Task: estimate the DFT (r2SCAN) result for MnFeIr2 [P4/mmm].
Answer: Mn-3d N(E_F) per eV per Mn atom 0.25, Fe-3d N(E_F) per eV per Fe atom 0.42 and Ir-5d N(E_F) per eV per Ir atom 0.44

Task: estimate the DFT (r2SCAN) result for BaNi2In intermetallic [Pmma, #51].
Answer: Ba-5d N(E_F) per eV per Ba atom 0.46, Ni-3d N(E_F) per eV per Ni atom 0.84, In-5s N(E_F) per eV per In atom 0.032 and In-5p N(E_F) per eV per In atom 0.66

Q: What does DFT (r2SCAN) give for Ti6AlBi intermetallic [Amm2, #38]?
A: The Ti-3d N(E_F) per eV per Ti atom is 0.84, the Al-3p N(E_F) per eV per Al atom is 0.24, the Bi-6s N(E_F) per eV per Bi atom is 0.005 and the Bi-6p N(E_F) per eV per Bi atom is 0.093.

Q: What does DFT (r2SCAN) give for Pd4BBi [C2/c]?
A: The Pd-4d N(E_F) per eV per Pd atom is 0.20, the B-2p N(E_F) per eV per B atom is 0.23, the Bi-6s N(E_F) per eV per Bi atom is 0.066 and the Bi-6p N(E_F) per eV per Bi atom is 0.39.

Q: What does DFT (r2SCAN) give for Y2Rh4Ge3 [Cmce]?
A: The Y-4d N(E_F) per eV per Y atom is 0.48, the Rh-4d N(E_F) per eV per Rh atom is 0.41, the Ge-4s N(E_F) per eV per Ge atom is 0.035 and the Ge-4p N(E_F) per eV per Ge atom is 0.32.

Task: estimate the DFT (r2SCAN) result for Cu4Ge2NiS7 [C2, #5].
Answer: Cu-3d N(E_F) per eV per Cu atom 0.023, Ni-3d N(E_F) per eV per Ni atom 0.30, Ge-4s N(E_F) per eV per Ge atom 0.002, Ge-4p N(E_F) per eV per Ge atom 0.011 and S-3p N(E_F) per eV per S atom 0.025

Task: estimate the DFT (r2SCAN) result for SrPtSn2Si [I4mm].
Answer: Sr-4d N(E_F) per eV per Sr atom 0.16, Pt-5d N(E_F) per eV per Pt atom 0.17, Sn-5s N(E_F) per eV per Sn atom 0.045, Sn-5p N(E_F) per eV per Sn atom 0.25 and Si-3p N(E_F) per eV per Si atom 0.30

Task: estimate the DFT (r2SCAN) result for the lanthanum gallium silicide La3Ga3Si2 [Cmcm, #63].
Answer: La-5d N(E_F) per eV per La atom 0.91, La-4f N(E_F) per eV per La atom 0.099, Ga-4s N(E_F) per eV per Ga atom 0.031, Ga-4p N(E_F) per eV per Ga atom 0.28 and Si-3p N(E_F) per eV per Si atom 0.19

Task: estimate the r²SCAN+rVV10 result for BiLa6P2Te3 [C2/m, #12].
Answer: Te-5p N(E_F) per eV per Te atom 0.059

Task: estimate the DFT (r2SCAN) result for La6Ru2In intermetallic [C2/m, #12].
Answer: La-5d N(E_F) per eV per La atom 0.82, La-4f N(E_F) per eV per La atom 0.10, Ru-4d N(E_F) per eV per Ru atom 0.51, In-5s N(E_F) per eV per In atom 0.042 and In-5p N(E_F) per eV per In atom 0.60

Q: What does DFT (r2SCAN) give for ZrTiZnIn intermetallic [P4mm, #99]?
A: The Zr-4d N(E_F) per eV per Zr atom is 1.01, the Ti-3d N(E_F) per eV per Ti atom is 0.75, the Zn-3d N(E_F) per eV per Zn atom is 0.014, the In-5s N(E_F) per eV per In atom is 0.015 and the In-5p N(E_F) per eV per In atom is 0.15.

Q: What does DFT (r2SCAN) give for Ta5MnFe4 intermetallic [P4/mmm, #123]?
A: The Ta-5d N(E_F) per eV per Ta atom is 0.54, the Mn-3d N(E_F) per eV per Mn atom is 0.32 and the Fe-3d N(E_F) per eV per Fe atom is 0.47.

Task: estimate the DFT (r2SCAN) result for the lanthanum indium tin nitride La4InSnN [Cmcm, #63].
Answer: N-2p N(E_F) per eV per N atom 0.021

Task: estimate the DFT (r2SCAN) result for Pu2TcPt3Si4 [P-4m2].
Answer: Pu-6d N(E_F) per eV per Pu atom 0.41, Pu-5f N(E_F) per eV per Pu atom 1.12, Tc-4d N(E_F) per eV per Tc atom 0.56, Pt-5d N(E_F) per eV per Pt atom 0.12 and Si-3p N(E_F) per eV per Si atom 0.18

Q: What does DFT (r2SCAN) give for the palladium gold selenide Pd8AuSe2 [Cm, #8]?
A: The Pd-4d N(E_F) per eV per Pd atom is 0.53, the Au-5d N(E_F) per eV per Au atom is 0.21 and the Se-4p N(E_F) per eV per Se atom is 0.59.

Task: estimate the DFT (r2SCAN) result for the scandium zirconium aluminum carbide ScZr2AlC [P4/mmm, #123].
Answer: Sc-3d N(E_F) per eV per Sc atom 0.49, Zr-4d N(E_F) per eV per Zr atom 0.72, Al-3p N(E_F) per eV per Al atom 0.022 and C-2p N(E_F) per eV per C atom 0.054